First-principles data

According to BEEF-vdW, on RPBE's structures, the (010) face of orthorhombic ZrSc4N5 (Immm) has a BEEF-vdW oxygen adsorption energy E_ads of -0.22 eV.